Computed values

Q: What does r²SCANh give for Hf$_{7}$N$_{16}$Sr$_{8}$Ti (C2/m)?
A: The net moment is 0.00 μB/atom.

Q: What does DFT-r2SCAN give for kyawthuite (bismuth antimonate) (C2/c)?
A: The shear modulus is 64.2 GPa, the Young's modulus is 164 GPa, the Poisson ratio is 0.28, the density is 8.11 g/cm³, the hydrostatic bulk modulus is 120 GPa and the universal anisotropy index is 0.52.

Q: What does r²SCAN+rVV10 give for NiMn2Se5 (Cmcm)?
A: The volume is 20.8 Å³/atom.

Q: What does PBE0 give for $\mathrm{H_{i}}$-$\mathrm{H_{i}}$ in MgO (magnesia) (Fm$\bar{3}$m)?
A: The transition level above valence band (+2/0) is 3.86 eV and the transition level above valence band (0/-2) is 6.44 eV.